tetragonal Zr2TiNi4Sb4 (I-42m, tetragonal)
functional: r2SCAN
percent a-axis strain at 1% volumetric strain: 0.33
percentage lattice strain Δc/c at 1% volume dilatation: 0.33

antiperovskite Mg3PN
functional: r2SCAN
formation energy per atom: -0.88 eV atom⁻¹